DFT results

DFT (PBEsol) gives LuScVMoC$_4$ (P$\bar{6}$m2) a volume of the conventional unit cell of 176.2 Å³ and a number of formula units Z of 2. MACE-MPA-0 (machine-learned potential) gives TiNbRu$_2$ (P4/mmm) a conventional cell volume (4 atoms) of 61.08 Å³ and a volume per atom of 15.27 Å³. optB88-vdW predicts that HfAu$_2$ (I4/mmm) has a cell volume of 111.8 Å³ and a number of formula units Z of 2. r2SCAN meta-GGA gives HfZrAu$_6$ (Pmm2) a unit cell volume (8 atoms) of 144.9 Å³. r2SCAN+rVV10 predicts that Zr$_7$W$_6$O$_{30}$ (P3) has a unit-cell volume (Z = 1) of 589.0 Å³. r2SCAN+U predicts that Cu$_3$Mo$_4$O$_{12}$ (R$\bar{3}$) has a volume of the unit cell (hexagonal axes, 57 atoms) of 627.6 Å³. SevenNet-l3i5 (machine-learned potential) predicts that Ti$_3$TaSi$_8$ (Cm) has a unit cell volume (24 atoms) of 350.7 Å³. r2SCAN meta-GGA gives Hf$_5$Mn$_3$ (P4/mmm) a unit cell volume (Z = 1) of 137.9 Å³.